Formula & Symmetry & Method & Formation energy per atom [eV atom⁻¹] \\
\hline
Ag3InBi2O6 & No. 12 & SevenNet-0 (machine-learned potential) & -0.90 \\
MnTi2I6 & No. 164 & r2SCAN+U+rVV10 & -0.96 \\